- Y4Pt2In5 (P2/m, No. 10): r2SCAN meta-GGA volume per atom 24.4 Å³/atom
- LiTiVO4 (Imma): r²SCAN+U volume per atom 10.5 Å³/atom